Simulation summary

* Hf₂SiS₆ (space group P3̄1m, #162): r2SCAN+D3(BJ) mean electron effective mass 0.41 electron masses
* Na2SnS3 (space group C2/m): r2SCAN+rVV10, without spin-orbit coupling, over all directions mean electron effective mass 0.94 electron masses
* C₂H₆Mg (space group P2₁/c, #14), using the C₂H₆Zn cell parameters: AM05 mean electron effective mass 0.59 electron masses
* PuH₂Br₆ (space group C2/c, #15): r2SCAN+rVV10 mean electron effective mass 42.00 electron masses
* Bi₂TeO₆ (space group Aea2, #41), under biaxial strain of +1.5% in the (001) plane: r²SCAN mean electron effective mass 0.48 electron masses
* NpPbK₂O₆ (space group Fm3̄m, #225): r²SCAN mean electron effective mass 1.70 electron masses
* Zn₃Hg₃Se₂S₂Te₂ (space group Cm, #8): r²SCAN mean electron effective mass 0.06 electron masses
* Co₂LiO₄ (space group C2/c, #15): r2SCAN+U mean electron effective mass 8.70 electron masses
* VNa₃Br₆ (space group C2, #5): r2SCAN+U+rVV10 mean electron effective mass 7.90 electron masses
* SrNaAs (space group F4̄3m, #216): PBEsol mean electron effective mass 0.17 electron masses
* Ag2GeF6 (space group P21/c): r²SCAN mean electron effective mass 0.50 electron masses
* BiZnCsBr₆ (space group P312, #149): r²SCAN mean electron effective mass 1.06 electron masses
* Al2B2PAs3 (space group Cm): PBEsol mean electron effective mass 0.28 electron masses
* W₂U₂Cs₂O₁₃ (space group P1̄, #2): r²SCAN mean electron effective mass 2.30 electron masses
* LiYO₂ (space group P6₃/mmc, #194): r²SCAN mean electron effective mass 0.53 electron masses
* Cs2SnP2 (space group Ibam): PBEsol mean electron effective mass 0.85 electron masses
* AlI₃O₉ (space group P6₃, #173): r²SCAN mean electron effective mass 0.96 electron masses
* GaMnF₅ (space group Immm, #71): r2SCAN+U mean electron effective mass 0.51 electron masses
* BaBSe3 (space group P21/c): r2SCAN+rVV10 mean electron effective mass 1.00 electron masses
* Mg₂BiNa₃O₆ (space group C2/m, #12): r2SCAN+rVV10, without spin-orbit coupling, over all directions mean electron effective mass 0.49 electron masses
* NpDy₂Tl₂S₆ (space group C2/m, #12): r2SCAN+rVV10 mean electron effective mass 4.90 electron masses
* Ni₂AgK₃F₉ (space group C2/m, #12): r2SCAN+U mean electron effective mass 1.60 electron masses
* Sn₂Pb₂S₃Te (space group Cm, #8): HISS (remark: doubtful) mean electron effective mass 0.22 electron masses
* AlIn₄Sb₃As₂ (space group Imm2, #44): HSE06 mean electron effective mass 0.03 electron masses